DFT results

Fe3Co4Ga [Im-3m], double counting: fixed, bands: pbesol, kelvin: 600; PBEsol+DMFT at 600 K with a fixed double counting; magnetic-ion character at the poorer band edge in DMFT, set to 0 if gapless or if a wide band determines the gap: 0.00 %; mean long-time local moment on iron in dynamical mean-field theory: 2.47 μ_B
Ti2MnRh [Fm-3m], double counting: fixed, bands: pbesol, kelvin: 600; PBEsol+DMFT at 600 K with a fixed double counting; magnetic-ion character at the poorer band edge in DMFT, set to 0 if gapless or if a wide band determines the gap: 0.00 %; mean long-time local moment on manganese in dynamical mean-field theory: 0.10 μ_B
Sm2FeGe4 [Amm2], double counting: fixed, bands: pbesol, kelvin: 600; PBEsol+DMFT at 600 K with a fixed double counting (remark: 4f levels left out); magnetic-ion character at the poorer band edge in DMFT, set to 0 if gapless or if a wide band determines the gap: 0.00 %
Mn2SiB2 [P4/mbm]; PBEsol+DMFT at 600 K with a fixed double counting; magnetic-ion character at the poorer band edge in DMFT, set to 0 if gapless or if a wide band determines the gap: 0.00 %
ZrTiVCrGe2 [P21/m], double counting: fixed, bands: pbesol, kelvin: 600; PBEsol+DMFT at 600 K with a fixed double counting; magnetic-ion character at the poorer band edge in DMFT, set to 0 if gapless or if a wide band determines the gap: 0.00 %
Li2NiMn2AlO8 [C2/m], double counting: following, bands: pbesol, kelvin: 600; PBEsol+DMFT at 600 K; magnetic-ion character at the poorer band edge in DMFT, set to 0 if gapless or if a wide band determines the gap: 42 %
FeSn4 [P4/mmm]; PBEsol+DMFT at 600 K with a fixed double counting; magnetic-ion character at the poorer band edge in DMFT, set to 0 if gapless or if a wide band determines the gap: 0.00 %; mean long-time local moment on iron in dynamical mean-field theory: 1.28 μ_B
Fe8Co2Si [C2/m]; PBEsol+DMFT at 600 K with a fixed double counting; magnetic-ion character at the poorer band edge in DMFT, set to 0 if gapless or if a wide band determines the gap: 0.00 %; mean long-time local moment on iron in dynamical mean-field theory: 1.73 μ_B